| formula | space group | case | functional | remark | formation energy from the elements [eV per atom] | experimental value |
|---|---|---|---|---|---|---|
| FePtAs₆ | C2/m | - | DFT-r2SCAN | - | -0.3 | - |
| Fe₂Te₃S | Pm | - | DFT-r2SCAN | - | -0.1 | - |
| La₅Ge₃ | P6₃/mcm | - | BEEF-vdW | - | -0.7 | - |
| TaMoFe₄ | P-3m1 | - | GAM | doubtful: it includes the strain energy of another functional's geometry | 0.0 | - |
| Ga₃BP₄ | P-4m2 | - | MACE-MPA-0+D3(BJ) (machine-learned potential) | - | -0.3 | - |
| monoclinic wolframite-type CuWO₄ | - | - | r2SCAN+U | - | -1.7 | CuWO4 (P-1): formation enthalpy -1105 kJ/mol (298 K) |
| In₂Ga₃P₃S₃ | Pmm2 | - | DFT-HSE06 | doubtful: it includes the strain energy of another functional's geometry | -0.6 | - |
| TiAlB₄ | P6/mmm | 1/1 SL | rSCAN | - | -0.5 | - |
| HfGa₂Al₆ | C2/m | - | DFT-r2SCAN | - | -0.1 | - |
| Ti₇VC₄ | R3m | - | optB88-vdW | - | -0.7 | - |
| Hf₂Ga₂N | P4/nmm | - | DFT-r2SCAN | - | -0.7 | - |
| ScMgNiGa | F-43m | - | DFT-r2SCAN | - | -0.4 | - |